DFT results

We ran r2SCAN on Be2HfF8 in P-4n2 and found that its density is 4.32 g/cm³, its energy above competing phases is 55 meV/atom and its cohesive energy is 5.62 eV/atom.
When Hf2CrSi2 in P4/mbm is calculated with r2SCAN, the density is 9.39 g/cm³.